{"formula": "cubic aluminum monophosphide", "case": "at 300 K", "xc": "r2SCAN", "median MFP of heat-carrying phonons [nm]": 190, "median group velocity of heat-carrying phonons [km s⁻¹]": 4.3, "median relaxation time of heat-carrying phonons [ps]": 35}
{"formula": "Cr3Si-type PtNb₃", "case": "at 300 K", "xc": "r2SCAN", "median MFP of heat-carrying phonons [nm]": 30, "median group velocity of heat-carrying phonons [km s⁻¹]": 2.5, "median relaxation time of heat-carrying phonons [ps]": 14}
{"formula": "indium oxide bromide", "sg": "Pmmn", "case": "at 600 K", "xc": "r2SCAN+rVV10", "median MFP of heat-carrying phonons [nm]": 5.2, "median group velocity of heat-carrying phonons [km s⁻¹]": 2.2, "median relaxation time of heat-carrying phonons [ps]": 2.7}
{"formula": "ZnLa₂Se₄", "sg": "Fd3̄m", "case": "at 300 K", "xc": "r2SCAN+rVV10", "median MFP of heat-carrying phonons [nm]": 16, "median group velocity of heat-carrying phonons [km s⁻¹]": 1.7, "median relaxation time of heat-carrying phonons [ps]": 8.7}
{"formula": "Mn₂GeSe₄", "sg": "Pnma", "case": "at 300 K", "xc": "r2SCAN", "median MFP of heat-carrying phonons [nm]": 24, "median group velocity of heat-carrying phonons [km s⁻¹]": 2.0, "median relaxation time of heat-carrying phonons [ps]": 10}